First-principles data

compound & space group & system & method & cleavage energy per unit area [meV Å⁻²] & direction-averaged surface stress (tensile positive) [N/m] \\
\hline
β-zirconium nitride bromide & - & (0001) facet, Br-terminated, with Zr beneath & r²SCAN+rVV10 & 17.1 & 0.0 \\
NbS$_2$F$_2$ & P$\bar{1}$ & (001) facet, S-terminated, with SF$_2$ beneath & r²SCAN+rVV10 & 17.5 & 0.1 \\